Calculated properties

Crystal  Symmetry  Method  DOS at the Fermi level [per eV per atom]
AlSnS$_{2}$  P3m1  r²SCAN+rVV10  0.13
Y$_{2}$CoRhAl  Imm2  r2SCAN  0.53
AgAuZn  Imm2  r2SCAN  0.25
AcPdSb  P6$_{3}$/mmc  r²SCAN+rVV10  0.13